Simulation summary

DFT-PBEsol predicts that monoclinic Sr4Mg4Ga3Sn (space group Pm) has a cell volume V of 326.0 Å³, a number of formula units Z of 1 and a volume per atom of 27.16 Å³.

DFT-r2SCAN gives trigonal CuAl3Se (space group P-3m1) a cell volume V (10 atoms) of 192.5 Å³.

r²SCAN+D4 gives monoclinic ZnCdGa4O8 (space group C2/m) a cell volume (28 atoms) of 300.4 Å³.

HSE06+D3 gives rhombohedral Hg4ZnSe5 (space group R3m) a unit cell volume (hexagonal axes) of 807.6 Å³ and a number of formula units Z of 3.